[r²SCAN] Ti10Sn6B (P-31m, No. 162): E above hull = 0.0 meV per atom, E_coh per atom = 4.75 eV/atom, electronic DOS g(EF) = 0.73 per eV per atom, Sommerfeld constant without mass enhancement = 29.2 mJ/(mol K²), theoretical density = 6.52 g/cm^3, formation energy E_f calculated with spin–orbit coupling (SOC) = -0.479 eV/atom
[r2SCAN+rVV10] EuSnBr4 (R-3m, No. 166): E above hull = 60 meV per atom, E_coh per atom = 3.49 eV/atom, electronic DOS g(EF) = 0.17 per eV per atom, Sommerfeld constant without mass enhancement = 2.40 mJ/(mol K²), theoretical density = 4.73 g/cm^3, formation energy E_f calculated with spin–orbit coupling (SOC) = -1.511 eV/atom
[PBEsol+DMFT] ordered Hf0.5Zr0.5Fe2 (F-43m, No. 216), [001] axis strained uniaxially by -1%: electronic specific heat coefficient Cel/T = 26.502 mJ/(mol K²)
[PBEsol+DMFT] Cu2Ni (Cmcm, No. 63), lattice fixed to that of Cu2Al: electronic specific heat coefficient Cel/T = 6.090 mJ/(mol K²)
[r2SCAN+rVV10] C8H22Al2F2N2O8P2 (P-1, No. 2): S_vib(50 K) = 60 J/(mol K), S_vib(100 K) = 161 J/(mol K), S_vib(200 K) = 345 J/(mol K), S_vib(298 K) = 506 J/(mol K), S_vib(600 K) = 906 J/(mol K), S_vib(1000 K) = 1316 J/(mol K)
[PBEsol+DMFT] MgZnMo2As4 (P-3m1, No. 164): electronic specific heat coefficient Cel/T = 4.320 mJ/(mol K²)
[r²SCAN] Ta4Co2N (Fd-3m, No. 227): constant-volume heat capacity at 50 K = 40.6 J/(mol K), constant-volume heat capacity at 100 K = 98.7 J/(mol K), constant-volume heat capacity at 200 K = 140.7 J/(mol K), constant-volume heat capacity at 298 K = 156.1 J/(mol K), constant-volume heat capacity at 600 K = 169.4 J/(mol K), constant-volume heat capacity at 1000 K = 172.9 J/(mol K)
[r2SCAN+rVV10] Rb3K3SrI8 (R-3m): S_vib(50 K) = 213 J/(mol K), S_vib(100 K) = 423 J/(mol K), S_vib(200 K) = 669 J/(mol K), S_vib(298 K) = 814 J/(mol K), S_vib(600 K) = 1076 J/(mol K), S_vib(1000 K) = 1266 J/(mol K)
[r²SCAN] ordered ZnIn0.5Ga0.5 (Cmcm, No. 63): E above hull = 92 meV per atom, E_coh per atom = 1.96 eV/atom, electronic DOS g(EF) = 0.32 per eV per atom, Sommerfeld constant without mass enhancement = 1.52 mJ/(mol K²), theoretical density = 7.08 g/cm^3
[r²SCAN] hcp Sm (P63/mmc): electronic DOS g(EF) = 1.20 per eV per atom, Sommerfeld constant without mass enhancement = 2.82 mJ/(mol K²), theoretical density = 7.18 g/cm^3, μ_net without 4f moments = 0.00 μB per formula unit [measured: density = 7.353 g/cm³ (β, hcp, 723 K, phase stabilised by impurities); Sm (α, R-3m): Sommerfeld coefficient = 8.1 mJ/(mol K²)]
[r²SCAN] ScHfAl2 (Cmmm, No. 65): E above hull = 65 meV per atom, E_coh per atom = 4.80 eV/atom, electronic DOS g(EF) = 0.60 per eV per atom, Sommerfeld constant without mass enhancement = 5.64 mJ/(mol K²), theoretical density = 6.09 g/cm^3, formation energy E_f calculated with spin–orbit coupling (SOC) = -0.411 eV/atom
[PBEsol+DMFT] HfFeIrZn (F-43m), on the lattice of TiFeIrZn: electronic specific heat coefficient Cel/T = 21.744 mJ/(mol K²)
[r2SCAN+rVV10] Ca8BiAs5 (I-4, No. 82): E above hull = 47 meV per atom, E_coh per atom = 3.82 eV/atom, electronic DOS g(EF) = 0.62 per eV per atom, Sommerfeld constant without mass enhancement = 20.6 mJ/(mol K²), theoretical density = 4.11 g/cm^3, formation energy E_f calculated with spin–orbit coupling (SOC) = -1.290 eV/atom
[PBEsol+DMFT] SrNiSn3 (I4mm, No. 107): electronic specific heat coefficient Cel/T = 4.305 mJ/(mol K²)
[r2SCAN+rVV10] BaAg2Cl6 (Immm, No. 71): E above hull = 22 meV per atom, E_coh per atom = 3.20 eV/atom, electronic DOS g(EF) = 0.33 per eV per atom, Sommerfeld constant without mass enhancement = 7.02 mJ/(mol K²), theoretical density = 4.01 g/cm^3
[PET-OMAD-S (machine-learned potential)] gamma-TiAl (P4/mmm): lowest zone-centre optic mode frequency (negative when imaginary) = 267.6 cm^-1, average linear thermal expansion coefficient at 300 K = 10.23 ppm/K, mode-averaged Grüneisen parameter at T = 300 K = 1.395, heat capacity Cp at 300 K = 45.18 J/(mol K), standard entropy at 298.15 K = 48.22 J/(mol K) [measured: TiAl (δ): standard entropy = 52.3 J/(mol K) (298 K); TiAl (L1_0, P4/mmm): linear thermal expansion coefficient = 11 10⁻⁶/K]